Ca4 In1 Mg3 [R3̄m]; r2SCAN; colour CIELAB (L*): 83; colour CIELAB (a*): -3; colour CIELAB (b*): 3; colour CIELAB (C*): 4
CaSnO3 [Cmcm], (001) surface, ending in O over Sn and, on the other side, ending in CaO over O; r2SCAN; mean surface energy: 1.42 J/m²; filled surface states above valence top: 0.50 eV; empty surface states below conduction bottom: 0.13 eV; mean tensile surface stress averaged over directions: -0.5 N/m
V5W4Pd [P4/mmm]; r²SCAN with spin–orbit coupling; spin magnetisation: 0.13 T
melt-quenched amorphous HfO₂-TeO₂ (molar ratio 35:65); r2SCAN (remark: a learned potential made the glass); static dielectric constant: 17.939
Sr2La4Bi3O4Te [P4/mmm]; r2SCAN; density: 6.84 g/cm³; energy above competing phases: 50 meV/atom; cohesive energy: 5.32 eV/atom; states at Fermi level: 0.18 per eV per atom
rutile MnF₂(100) surface [P4₂/mnm], outermost layer F, subsurface Mn, from the bulk band edges; HSE06; surface ionization energy: 7.8 eV
Mn1 O4 V1 [Imma], at 300 kelvin; r²SCAN+U; median free path (heat carriers): 29 nm; median speed (heat carriers): 3.8 km/s; median lifetime (heat carriers): 6.7 ps
Cl6 Hg1 Pa1 Sr1 [P3̄1c]; HSE06; calculated least direct gap: 3.10 eV
cubic Sc₂O₃, pair made of a Si dopant on a Sc site and a Si dopant on a Sc site; r2SCAN; lowest energy found relative to the nearest pair (charge +2, 4.92 Å apart): 0.72 eV; lowest energy found relative to the nearest pair (charge +2, 4.97 Å apart): 0.55 eV
Cs1 O3 Ta1 [R3̄]; HSE06; calculated band gap: 5.7 eV
KVHBP2O9 [P-1]; r²SCAN+U; electron density of states mass: 7.5 m_e; effective density of conduction states at 300 K: 5.1e+20 per cm³; distance to the next conduction band of its spin: 0.06 eV; distance to the conduction bottom of the other spin: 1.31 eV; hole mass: 13 m_e; hole density of states mass: 5.7 m_e
Ba2CaIn2As4 [C2/m], holes; r²SCAN with spin–orbit coupling (remark: The undoped crystal's own electrons and holes change the coefficient by 10 μV/K or more up to 10¹⁹ per cm³ at 600 K and up to 10¹⁹ at 900 K, and the second set's often at heavier doping and lower temperature too. Those values, of which some even have their sign reversed, hang on the gap, and on giving electrons and holes the same relaxation time. r2SCAN usually makes a gap too narrow. HSE06 gives these bands a gap of 0.76 eV); highest power factor over relaxation time (300 K): 14 ×10¹⁰ W/(m K² s); highest power factor over relaxation time (600 K): 30 ×10¹⁰ W/(m K² s); highest power factor over relaxation time (900 K): 43 ×10¹⁰ W/(m K² s)
Au1 K4 Rb1 Sb2 [R3̄m]; PBEsol+D4+SOC; lowest optical phonon at the zone centre (negative if imaginary): 38.01 cm⁻¹
Au3 Ga2 Y1 [Pnma]; r2SCAN; density: 11.59 g/cm³; energy above competing phases: 16 meV/atom; cohesive energy: 3.92 eV/atom; states at Fermi level: 0.28 per eV per atom
Rb3NaMn2Br8 [P-3m1]; r²SCAN+U+rVV10; distance to the next valence band of its spin: 0.03 eV
Cr3 Pd12 V1 [P4/mmm]; r2SCAN; largest spin moment within a sphere: 3.47 μB